According to r2SCAN meta-GGA, Mo$_{6}$GaGe in Pm-3, No. 200 has a bare plasma frequency ω$_{pl}$ of 5.14 eV, a Fermi velocity v$_{F}$ (rms) of 5.46 ×10⁵ m/s and a λ × ρ$_{0}$ of 10.6 ×10⁻¹⁶ Ω m².
According to r2SCAN meta-GGA, ZrTi$_{2}$Ru in Immm, No. 71 has a bare plasma frequency ω$_{pl}$ of 3.81 eV, a Fermi velocity v$_{F}$ (rms) of 3.09 ×10⁵ m/s, a λ × ρ$_{0}$ of 11.2 ×10⁻¹⁶ Ω m², an ω$_{p}$,min of 3.57 eV, a maximum plasma frequency of 4.25 eV and a ρλ product along the best axis of 8.81 ×10⁻¹⁶ Ω m².
According to r2SCAN meta-GGA, Nb5Fe6Al in Immm has a bare plasma frequency ω$_{pl}$ of 2.18 eV, a Fermi velocity v$_{F}$ (rms) of 1.96 ×10⁵ m/s, a λ × ρ$_{0}$ of 22.2 ×10⁻¹⁶ Ω m², an ω$_{p}$,min of 2.05 eV, a maximum plasma frequency of 2.35 eV and a ρλ product along the best axis of 19.9 ×10⁻¹⁶ Ω m².
According to r2SCAN meta-GGA, Ba$_{2}$SrMg in P4mm, No. 99 has a bare plasma frequency ω$_{pl}$ of 2.19 eV, a Fermi velocity v$_{F}$ (rms) of 3.27 ×10⁵ m/s, a λ × ρ$_{0}$ of 37.5 ×10⁻¹⁶ Ω m², an ω$_{p}$,min of 1.27 eV, a maximum plasma frequency of 2.52 eV and a ρλ product along the best axis of 30.2 ×10⁻¹⁶ Ω m².
At the r2SCAN meta-GGA level, ScCuAuGa in F-43m, No. 216 shows a bare plasma frequency ω$_{pl}$ of 5.24 eV, a Fermi velocity v$_{F}$ (rms) of 7.20 ×10⁵ m/s and a λ × ρ$_{0}$ of 13.3 ×10⁻¹⁶ Ω m².
At the r2SCAN meta-GGA level, BaMnRhAs$_{2}$ in I-4m2, No. 119 shows a bare plasma frequency ω$_{pl}$ of 2.27 eV, a Fermi velocity v$_{F}$ (rms) of 3.12 ×10⁵ m/s, a λ × ρ$_{0}$ of 30.8 ×10⁻¹⁶ Ω m², an ω$_{p}$,min of 1.81 eV, a maximum plasma frequency of 2.47 eV and a ρλ product along the best axis of 25.9 ×10⁻¹⁶ Ω m².
According to r2SCAN meta-GGA, Li$_{4}$Mg$_{2}$HgGa in P-4m2, No. 115 has a bare plasma frequency ω$_{pl}$ of 5.99 eV, a Fermi velocity v$_{F}$ (rms) of 9.12 ×10⁵ m/s, a λ × ρ$_{0}$ of 12.8 ×10⁻¹⁶ Ω m², an ω$_{p}$,min of 5.51 eV, a maximum plasma frequency of 6.22 eV and a ρλ product along the best axis of 11.8 ×10⁻¹⁶ Ω m².
According to r2SCAN meta-GGA, YRhGe3 in I4mm has a bare plasma frequency ω$_{pl}$ of 4.03 eV, a Fermi velocity v$_{F}$ (rms) of 6.47 ×10⁵ m/s, a λ × ρ$_{0}$ of 20.4 ×10⁻¹⁶ Ω m², an ω$_{p}$,min of 3.99 eV, a maximum plasma frequency of 4.11 eV and a ρλ product along the best axis of 18.3 ×10⁻¹⁶ Ω m².
According to r2SCAN meta-GGA, Co$_{2}$Pd$_{6}$Cu in Fmmm, No. 69 has a bare plasma frequency ω$_{pl}$ of 5.92 eV, a Fermi velocity v$_{F}$ (rms) of 6.21 ×10⁵ m/s, a λ × ρ$_{0}$ of 10.1 ×10⁻¹⁶ Ω m², an ω$_{p}$,min of 5.29 eV, a maximum plasma frequency of 6.26 eV and a ρλ product along the best axis of 9.01 ×10⁻¹⁶ Ω m².
At the r2SCAN meta-GGA level, Rh$_{2}$PdCu$_{9}$ in P4/mmm, No. 123 shows a bare plasma frequency ω$_{pl}$ of 4.96 eV, a Fermi velocity v$_{F}$ (rms) of 3.94 ×10⁵ m/s, a λ × ρ$_{0}$ of 8.93 ×10⁻¹⁶ Ω m², an ω$_{p}$,min of 4.94 eV, a maximum plasma frequency of 4.97 eV and a ρλ product along the best axis of 8.93 ×10⁻¹⁶ Ω m².
According to r²SCAN+rVV10, La$_{2}$SiAs in Cmcm, No. 63 has a bare plasma frequency ω$_{pl}$ of 2.33 eV, a Fermi velocity v$_{F}$ (rms) of 3.59 ×10⁵ m/s, a λ × ρ$_{0}$ of 33.8 ×10⁻¹⁶ Ω m², an ω$_{p}$,min of 1.71 eV, a maximum plasma frequency of 2.98 eV and a ρλ product along the best axis of 21.0 ×10⁻¹⁶ Ω m².
According to r2SCAN meta-GGA, Y4RuAu3 in P4/mmm has a bare plasma frequency ω$_{pl}$ of 4.84 eV, a Fermi velocity v$_{F}$ (rms) of 6.01 ×10⁵ m/s, a λ × ρ$_{0}$ of 13.4 ×10⁻¹⁶ Ω m², an ω$_{p}$,min of 4.70 eV, a maximum plasma frequency of 4.90 eV and a ρλ product along the best axis of 12.9 ×10⁻¹⁶ Ω m².